O6SrTa2 (P4/mmm); DFT-PBEsol; volume of the unit cell (9 atoms): 123.2 Å³
AlC2GeMo4 (Amm2); PET-MAD-S 1.6 (machine-learned potential); volume of the unit cell: 214.0 Å³; number of formula units Z: 2
Ta2VW3 (P4/mmm); r2SCAN+SOC; cell volume V: 96.24 Å³; number of atoms in the cell: 6
GeMgP3Sc (R3m); r2SCAN+rVV10; unit cell volume (hexagonal axes, Z = 3): 376.9 Å³; volume per atom: 20.94 Å³